First-principles data

Formula & Symmetry & Method & Result \\
\hline
La2Pd2Sn & P4/mbm & r²SCAN & magnitude of C_Q(Pd) 229 MHz; highest nuclear quadrupole resonance frequency of palladium 67.3 MHz; V_zz(Sn) 7.02 ×10²¹ V/m²; asymmetry parameter of the electric field gradient at Sn 0.00 \\
Ca2Au3InAl4 & #115 & r²SCAN & magnitude of C_Q(In) 187 MHz; highest nuclear quadrupole resonance frequency of indium 31.2 MHz \\
CaCuAu11 & C2/m & r²SCAN & magnitude of C_Q(Cu) 15.0 MHz; highest nuclear quadrupole resonance frequency of copper 8.42 MHz \\
RbTbS2 & #166 & r2SCAN+rVV10 & magnitude of C_Q(S) 0.121 MHz; highest nuclear quadrupole resonance frequency of sulfur 0.061 MHz \\
Th2H2TeS2 & #166 & r2SCAN+rVV10 & magnitude of C_Q(S) 1.18 MHz; highest nuclear quadrupole resonance frequency of sulfur 0.591 MHz \\
MgPt5As & #123 & r²SCAN & magnitude of C_Q(As) 30.9 MHz; highest nuclear quadrupole resonance frequency of arsenic 15.5 MHz \\
Ca2Mg2Pd15 & #166 & r²SCAN & magnitude of C_Q(Mg) 7.54 MHz; highest nuclear quadrupole resonance frequency of magnesium 2.26 MHz \\
LaNiGa & #12 & r²SCAN & magnitude of C_Q(Ni) 36.4 MHz; highest nuclear quadrupole resonance frequency of nickel 18.5 MHz; V_zz(Ga) -6.81 ×10²¹ V/m²; asymmetry parameter of the electric field gradient at Ga 0.96; magnitude of C_Q(Ga) 28.2 MHz; highest nuclear quadrupole resonance frequency of gallium 16.1 MHz \\